Computed values

PdAu3 in Pmm2 by PBEsol -> unit cell volume (4 atoms) 65.52 Å³
Zn3STe2 in P3m1 by HSE06 -> unit cell volume 310.4 Å³, number of formula units Z 2, volume per atom 25.87 Å³
ZnSnBi2 in I-42d by PET-OMat-S (machine-learned potential) -> unit cell volume 581.6 Å³, number of atoms in the cell 16, volume per atom 36.35 Å³
Co3PdNi3 in R3, rhombohedral by EAM (force field) -> unit cell volume (hexagonal axes, 21 atoms) 245.0 Å³
TeBiCl in P3m1 by rev-vdW-DF2 -> unit cell volume 98.59 Å³, number of atoms in the cell 3
Ta2V in P4/nmm, tetragonal by r2SCAN -> unit cell volume (6 atoms) 99.32 Å³, volume per atom 16.55 Å³
LiCdPaS4 in Imma, orthorhombic by r2SCAN -> unit cell volume 669.2 Å³, number of formula units Z 4
Zr2TaSi9C12 in P31m, trigonal by GFN1-xTB (tight binding) -> unit cell volume (24 atoms) 296.5 Å³, volume per atom 12.35 Å³
Ag2MoTe4 in I-42m, tetragonal by rVV10+U -> unit cell volume 444.7 Å³, number of formula units Z 2, volume per atom 31.77 Å³
RuIr3 in P63/mmc, hexagonal by r2SCAN -> unit cell volume (8 atoms) 112.4 Å³
Rb2Fe2O3F2 in R32, rhombohedral by PBE -> unit cell volume (hexagonal axes) 596.7 Å³, number of atoms in the cell 27
LiSrAl3N4 in P-1 by PBEsol -> unit cell volume 411.5 Å³, number of atoms in the cell 36, volume per atom 11.43 Å³
YInBr6 in C2, monoclinic by r²SCAN+rVV10 -> unit cell volume (Z = 2) 521.3 Å³
ordered Sr0.5Ca0.5SnO3 in Fm-3m, cubic by PET-MAD-S 1.6 (machine-learned potential) -> unit cell volume (40 atoms) 527.7 Å³
indium tantalate in Cmmm, orthorhombic by r2SCAN -> unit cell volume 148.3 Å³, number of atoms in the cell 12
ordered In0.2Al0.8P0.4As0.6 in Imm2, orthorhombic by r2SCAN -> unit cell volume (20 atoms) 458.0 Å³, volume per atom 22.90 Å³
rhombohedral AgBiSe2 in R-3m by PBEsol -> unit cell volume (hexagonal axes) 285.0 Å³, number of formula units Z 3
lithium persulfide in P-6m2, hexagonal by r2SCAN -> unit cell volume 67.24 Å³, number of atoms in the cell 4
Ag3HfF7 in Cm, monoclinic by SevenNet-l3i5 (machine-learned potential) -> unit cell volume (Z = 2) 352.6 Å³
Ni2TlSe2 in I4/mmm, tetragonal by PBEsol -> unit cell volume (10 atoms) 190.9 Å³
Pt3HgIn2 in P4/mmm by PET-OMAD-S (machine-learned potential) -> unit cell volume 103.6 Å³, number of atoms in the cell 6
GdMg4Pd3Ag2 in P2/m, monoclinic by r2SCAN -> unit cell volume 359.4 Å³, number of atoms in the cell 20
Pd3In in Pm-3m by r2SCAN -> unit cell volume 64.27 Å³, number of atoms in the cell 4, volume per atom 16.07 Å³
LaIrGe in P4/nmm, tetragonal by PBEsol -> unit cell volume 127.6 Å³, number of atoms in the cell 6, volume per atom 21.27 Å³
TiMoTe4 in Pmmn by rVV10 -> unit cell volume 327.9 Å³, number of atoms in the cell 12
HfVO4 in C2/m, monoclinic by r2SCAN -> unit cell volume (24 atoms) 298.8 Å³, volume per atom 12.45 Å³
chalcopyrite-type BeSiP2 by PBEsol -> unit cell volume (Z = 4) 263.6 Å³
Mg2Cd2ZnS5 in Imm2, orthorhombic by r2SCAN -> unit cell volume 461.0 Å³, number of formula units Z 2
ScHf2As3Se6 in P-31m by r2SCAN -> unit cell volume (24 atoms) 610.1 Å³
NaIn3Se3 in Pnnm, orthorhombic by r²SCAN+rVV10 -> unit cell volume (Z = 4) 747.0 Å³
rock-salt ZnO in Fm-3m by PBEsol -> unit cell volume (Z = 4) 78.08 Å³, volume per atom 9.760 Å³
Au4Ag2Cd3 in C2/m by HISS -> unit cell volume 330.0 Å³, number of atoms in the cell 18